DFT results

With DFT-r2SCAN, we obtain for monoclinic Cu2SiS3 (Cc) a Frohlich binding (hole) of 22 meV and a Frohlich binding (electron) of 11 meV. Calculations on barium metasilicate (BaSiO<sub>3</sub>) (P2<sub>1</sub>2<sub>1</sub>2<sub>1</sub>) with DFT-r2SCAN yield a Frohlich binding (hole) of 677 meV and a Frohlich binding (electron) of 141 meV.